First-principles data

Sr3LuIrO6 [R-3c], Ir-193 Moessbauer spectrometry | r²SCAN | isomer shift against Ir metal (Ir): -1.69 mm/s
HfIrCu [Cmcm], 193Ir Mössbauer spectrum | r²SCAN | isomer shift against Ir metal (Ir): 1.78 mm/s
IrIn5 [Pmma], Ir-193 Moessbauer spectrometry | r²SCAN | isomer shift against Ir metal (Ir): -0.51 mm/s
CaIrZn11 [C2/m], 193Ir Mössbauer spectrum | r²SCAN | isomer shift against Ir metal (Ir): -0.46 mm/s